DFT results

formula; space group; theory; cell volume V [Å³]; number of atoms in the cell
ordered Mg0.25Zn0.75Te; #121; HSE06; 482.6; 16